DFT results

- BaCoP2O7 [P-1, no. 2]: r²SCAN+U shifted to the HSE06 gap refractive index n at 12° from [010] (λ = 589 nm) 1.69, principal refractive index at 589 nm (axis inclined 24° to c) 1.70, refractive index n at 31° from [100] (λ = 589 nm) 1.71